Simulation summary

When SnGe3 (R-3m) is calculated with HSE06, the cell volume V (hexagonal axes, 24 atoms) is 621.1 Å³.
We ran r2SCAN on BeRh6ZrSc (F-43m) and found that its cell volume V (36 atoms) is 519.1 Å³.
We ran PBEsol+U on In3Lu2Ce (P4/mmm) and found that its cell volume V (Z = 1) is 146.6 Å³.
When Tm2TeO6 (P321) is calculated with r2SCAN+rVV10, the cell volume V (Z = 3) is 349.9 Å³.
When WCl6 (Im-3m) is calculated with rev-vdW-DF2, the cell volume V is 478.9 Å³ and the number of atoms in the cell is 14.
We ran PBEsol on ZnMgO2 (Pmn21) and found that its cell volume V (8 atoms) is 94.86 Å³ and its volume per atom is 11.86 Å³.
We ran PBEsol on MnTiTe8 (P422) and found that its cell volume V (Z = 1) is 276.5 Å³.
We ran HSE06+D3 on Sb8Se3S9 (P-1) and found that its cell volume V is 943.2 Å³, its number of atoms in the cell is 40 and its volume per atom is 23.58 Å³.
When AlBAs2 (P-4m2) is calculated with PET-OMAD-S (machine-learned potential), the cell volume V is 72.18 Å³ and the number of formula units Z is 1.
When Ru4ZrMg (F-43m) is calculated with HSE06, the cell volume V (Z = 4) is 377.4 Å³ and the volume per atom is 15.73 Å³.
When Tl2Te3 (C2/c) is calculated with r2SCAN+rVV10, the cell volume V is 667.2 Å³ and the number of atoms in the cell is 20.
When Rh2Cu2Zn (R-3m) is calculated with HSE06, the cell volume V (hexagonal axes) is 196.4 Å³ and the number of atoms in the cell is 15.
When Pt4Sc4Si7 (I4/mmm) is calculated with r2SCAN, the cell volume V (Z = 4) is 963.6 Å³.
When TiZr2S6 (C2/m) is calculated with rVV10, the cell volume V is 395.6 Å³ and the number of atoms in the cell is 18.
We ran r2SCAN on Bi2Ca2O7 (C2/m) and found that its cell volume V (22 atoms) is 383.6 Å³.
When AgBa2O2I (R-3m) is calculated with r2SCAN, the cell volume V (hexagonal axes, Z = 3) is 518.3 Å³ and the volume per atom is 28.80 Å³.
When PtIrSi (P4/nmm) is calculated with PBEsol, the cell volume V is 88.11 Å³ and the number of atoms in the cell is 6.
When Ag2K3CsSb2 (Pm) is calculated with Hartree-Fock, the cell volume V is 343.8 Å³ and the number of formula units Z is 1.
We ran PBE on AlGa2As3 (P3m1) and found that its cell volume V is 142.2 Å³ and its number of formula units Z is 1.
We ran r2SCAN+U on Fe2SmBaO5 (P4/mmm) and found that its cell volume V (Z = 1) is 117.9 Å³.
When MnUPN (P4/nmm) is calculated with r2SCAN+rVV10, the cell volume V (8 atoms) is 122.8 Å³.
We ran PET-MAD-S 1.6 (machine-learned potential) on Ba2BiSbS6 (C2/m) and found that its cell volume V (Z = 2) is 540.6 Å³ and its volume per atom is 27.03 Å³.
When Pt3MgO8 (R-3m) is calculated with r2SCAN+rVV10, the cell volume V (hexagonal axes) is 417.6 Å³ and the number of atoms in the cell is 36.
We ran PET-OMat-S+D3(BJ) (machine-learned potential) on GaTeI (P-1) and found that its cell volume V (6 atoms) is 207.3 Å³ and its volume per atom is 34.54 Å³.